Calculated properties

compound  space group  theory  result
cubic In  Im-3m  r2SCAN meta-GGA  unit cell volume 53.31 Å³; number of atoms in the cell 2; volume per atom 26.65 Å³
Al2SbP  P-4m2  r2SCAN meta-GGA  unit cell volume 98.69 Å³; number of atoms in the cell 4